DFT results

[r2SCAN meta-GGA] Pb2CuGe2O7 (C2/c) (remark: the magnetic order is undecided): total magnetic moment = 1.00 μB/formula unit
[PBE+U] Na4Eu2SnP4 (Cc) (remark: another spin order may be lower): total magnetic moment = 14.00 μB/formula unit